Computed values

Formula & Symmetry & System & Method & Remark & Result \\
\hline
ScTiCoRu & F-43m & - & r2SCAN meta-GGA & - & nearest-neighbour bond length d(Sc–Co) 2.68 angstrom; nearest-neighbour bond length d(Sc–Ru) 2.68 angstrom; nearest-neighbour bond length d(Ti–Co) 2.68 angstrom \\
AsKO5V & Pna21 & - & r²SCAN+U & - & heat of formation -2.09 eV per atom \\
lead zinc vanadate hydroxide & P212121 & - & r²SCAN+U & - & modulus of elasticity in shear 38 GPa; Young's modulus 100 GPa \\
Na2PbTeSe & Cmcm & - & r²SCAN+rVV10 & - & energy separation between the two highest valence bands 0.93 eV \\
Cu4OS3 & I-42m & under 7.5 GPa pressure & DFT (PBEsol) & without LO-TO splitting & highest phonon wavenumber at q = 0 (without LO–TO splitting) 454 cm^-1 \\
MgZnAl4S8 & F-43m & temperature: 300 & HSE06 hybrid DFT & - & maximum directional lattice thermal conductivity κ_lat at T = 300 K (BTE with HSE06 force constants) 10.07 W/(m·K); HSE06-BTE average κ_lat at 300 K with no isotope scattering 10.17 W/(m·K); four-phonon scattering fraction for heat-carrying phonons at 300 K (BTE, HSE06) 3.5 %; HSE06 BTE mean free path Λ_50 at 50% thermal conductivity accumulation at 300 K 102.2 nm; 300 K lattice thermal conductivity (LTC) along a from the Peierls–Boltzmann equation using HSE06 10.07 W/(m·K); κ_lat along the b axis at 300 K from the phonon Boltzmann equation in HSE06 10.07 W/(m·K) \\
antimony trisulfide (001) & P-1 & S termination above S and Sb, from the bulk band edges & HSE06 hybrid DFT & - & surface ionisation energy 5.89 eV \\
KEu(NH2)4 & C2/c & - & r2SCAN meta-GGA & - & density of states effective mass for electrons 5.5 m0; conduction-band effective DOS at 300 K 3.2e+20 per cm³; CB1–CB2 separation within the CBM spin channel 0.02 eV; energy distance to the bottom of the conduction band of opposite spin 2.40 eV; effective mass (holes) 10 m0; density-of-states mass m_d* for holes 5.5 m0 \\
CoO8S2Sr & R-3 & - & r²SCAN+U & - & energy above the ground-state hull 24 meV atom⁻¹; ρ 3.99 g/cm³ \\
AlInP2(112) [zincblende (110)] covered by InGaP2(100) [zincblende (110)], lattice match 4 & - & - & HSE06 hybrid DFT & not checked against measurements & hole barrier from InGaP2 into AlInP2 0.26 eV; electron barrier from AlInP2 into InGaP2 -0.13 eV \\
F2LiO8Si2Y3 & C2/c & - & r2SCAN meta-GGA & - & energy separation between the two highest valence bands 0.03 eV \\
CdGd4Pd & F-43m & - & r2SCAN meta-GGA & - & elastic tensor component C11 88.0 GPa; elastic tensor component C12 37.9 GPa; elastic tensor component C44 23.4 GPa \\